We ran PET-OMAD-S (machine-learned potential) on SnHfS<sub>2</sub>Se<sub>2</sub> (C2) and found that its unit-cell volume is 324.0 Å³ and its number of formula units Z is 2.
When KNaO (F-43m) is calculated with GGA-PBE, the volume of the conventional unit cell is 227.4 Å³, the number of atoms in the cell is 12 and the volume per atom is 18.95 Å³.